Computed values

| Compound | Symmetry | Functional | Result |
|---|---|---|---|
| CrRh6V | P-6m2, hexagonal | r²SCAN | unit-cell volume (Z = 1) 107.5 Å³ |
| CdTe | - | Stillinger-Weber (force field) | unit cell volume 275.4 Å³; number of atoms in the cell 8 |
| Ba2CuAgN | P4/mmm | r²SCAN | cell volume V 124.0 Å³; number of formula units Z 1; volume per atom 24.81 Å³ |
| K5P2Rb | P3m1, trigonal | r²SCAN | conventional cell volume 286.8 Å³; number of formula units Z 1 |
| Rb2Ag2ZrSe4 | C222 | r2SCAN+rVV10 | volume of the conventional unit cell 529.9 Å³; number of formula units Z 2; volume per atom 29.44 Å³ |
| BiO3Sc | Cc, monoclinic | GGA-PBEsol | cell volume V (40 atoms) 540.4 Å³ |
| C2Hf2NTi | P3m1, trigonal | r²SCAN | unit cell volume (6 atoms) 68.78 Å³ |
| Ni2O7Tl2 | C2, monoclinic | r2SCAN+U | unit cell volume (22 atoms) 329.1 Å³ |
| O64PSi31 | C2, monoclinic | r²SCAN | unit cell volume (Z = 2) 2765 Å³; volume per atom 14.40 Å³ |
| CoTa8 | I4/mmm, tetragonal | HSE06 | unit cell volume 308.5 Å³; number of atoms in the cell 18 |
| Au6CsRb3S5 | P31m, trigonal | r2SCAN+rVV10 | cell volume V (Z = 1) 437.7 Å³ |
| Ag2CdSe4Sn | Aem2, orthorhombic | PET-OMat-S (machine-learned potential) | unit-cell volume 939.6 Å³; number of formula units Z 4 |
| GaNbPt | F-43m, cubic | PET-OMAD-S (machine-learned potential) | unit cell volume 216.3 Å³; number of atoms in the cell 12 |
| C2Hf2Zr | Immm, orthorhombic | HSE06 | unit cell volume (10 atoms) 151.6 Å³ |
| B2 CdSc | - | PET-OMat-S (machine-learned potential) | volume of the conventional unit cell 44.56 Å³; number of formula units Z 1 |
| NbCo2Sn | Fm-3m | MACE-MPA-0 (machine-learned potential) | volume of the conventional unit cell 231.3 Å³; number of formula units Z 4 |